Y2AgAu (space group P4/mmm)
functional: DFT-r2SCAN
ħω_p (intraband, unscreened): 5.00 eV
lowest principal unscreened plasma frequency: 4.86 eV
lowest plasmon energy: 11.71 eV
localised surface plasmon Q factor (−ε1/ε2) for 633 nm light: 0.65
solar absorptance αs (opaque): 38 %
luminous transmittance T_lum for a 10 nm thin film: 55 %

HfNi4Al (space group F-43m)
functional: DFT-r2SCAN
ħω_p (intraband, unscreened): 3.25 eV
lowest plasmon energy: 16.59 eV
localised surface plasmon Q factor (−ε1/ε2) for 633 nm light: 0.07
solar absorptance αs (opaque): 39 %
luminous transmittance T_lum for a 10 nm thin film: 23 %
avg. Im ε_inter for λ from 800 to 2500 nm: 46

AlScZn2 (space group Cmcm, orthorhombic)
functional: DFT-r2SCAN
ħω_p (intraband, unscreened): 4.87 eV
lowest principal unscreened plasma frequency: 4.63 eV
lowest plasmon energy: 14.19 eV
localised surface plasmon Q factor (−ε1/ε2) for 633 nm light: 0.26
solar absorptance αs (opaque): 38 %
luminous transmittance T_lum for a 10 nm thin film: 22 %

CaGaSi (space group P6_3/mmc, hexagonal)
functional: DFT-r2SCAN
ħω_p (intraband, unscreened): 3.56 eV
lowest principal unscreened plasma frequency: 3.36 eV
lowest plasmon energy: 13.98 eV
solar absorptance αs (opaque): 55 %
luminous transmittance T_lum for a 10 nm thin film: 31 %
spectral width of the hyperbolic regime: 0.00 eV

SrMgIn6 (space group Amm2)
functional: DFT-r2SCAN
ħω_p (intraband, unscreened): 4.91 eV
lowest principal unscreened plasma frequency: 4.47 eV
lowest plasmon energy: 11.08 eV
localised surface plasmon Q factor (−ε1/ε2) for 633 nm light: 1.1
solar absorptance αs (opaque): 23 %
luminous transmittance T_lum for a 10 nm thin film: 20 %

PtRu3Y4 (space group P4/mmm, tetragonal)
functional: DFT-r2SCAN
ħω_p (intraband, unscreened): 5.27 eV
lowest plasmon energy: 11.55 eV
localised surface plasmon Q factor (−ε1/ε2) for 633 nm light: 0.30
solar absorptance αs (opaque): 40 %
luminous transmittance T_lum for a 10 nm thin film: 39 %
spectral width of the hyperbolic regime: 0.00 eV

CGe3Nb5 (space group P6_3/mcm, hexagonal)
functional: DFT-r2SCAN
ħω_p (intraband, unscreened): 2.76 eV
lowest principal unscreened plasma frequency: 2.45 eV
lowest plasmon energy: 20.45 eV
solar absorptance αs (opaque): 43 %
luminous transmittance T_lum for a 10 nm thin film: 23 %
spectral width of the hyperbolic regime: 0.00 eV

V2Rh9Zn (space group P4/mmm)
functional: DFT-r2SCAN
ħω_p (intraband, unscreened): 4.96 eV
lowest principal unscreened plasma frequency: 4.23 eV
lowest plasmon energy: 9.69 eV
localised surface plasmon Q factor (−ε1/ε2) for 633 nm light: 0.42
solar absorptance αs (opaque): 26 %
luminous transmittance T_lum for a 10 nm thin film: 7 %

HIrLaP (space group P4/nmm, tetragonal)
functional: DFT-r2SCAN
ħω_p (intraband, unscreened): 1.98 eV
lowest principal unscreened plasma frequency: 1.66 eV
lowest plasmon energy: 15.92 eV
solar absorptance αs (opaque): 54 %
luminous transmittance T_lum for a 10 nm thin film: 29 %
spectral width of the hyperbolic regime: 0.00 eV

Au2Pd6Sc (space group P4_2/mnm, tetragonal)
functional: DFT-r2SCAN
ħω_p (intraband, unscreened): 4.33 eV
lowest principal unscreened plasma frequency: 3.72 eV
localised surface plasmon Q factor (−ε1/ε2) for 633 nm light: 0.12
solar absorptance αs (opaque): 39 %
luminous transmittance T_lum for a 10 nm thin film: 25 %
spectral width of the hyperbolic regime: 0.00 eV

La4SeSnTe2 (space group P2/m, monoclinic)
functional: r²SCAN+rVV10
ħω_p (intraband, unscreened): 3.31 eV
lowest principal unscreened plasma frequency: 3.08 eV
lowest plasmon energy: 10.96 eV
solar absorptance αs (opaque): 63 %
luminous transmittance T_lum for a 10 nm thin film: 48 %
spectral width of the hyperbolic regime: 0.00 eV

AgAuPd2 (space group R3m, rhombohedral)
functional: DFT-r2SCAN
ħω_p (intraband, unscreened): 5.55 eV
lowest principal unscreened plasma frequency: 4.77 eV
localised surface plasmon Q factor (−ε1/ε2) for 633 nm light: 0.78
solar absorptance αs (opaque): 30 %
luminous transmittance T_lum for a 10 nm thin film: 29 %
spectral width of the hyperbolic regime: 0.00 eV